DFT results

PtTa2S3Se3 in P3m1, No. 156; r2SCAN+rVV10; cell volume V (Z = 1): 188.5 Å³
AlRuO3 in P-1, No. 2; r2SCAN meta-GGA; cell volume V (10 atoms): 96.00 Å³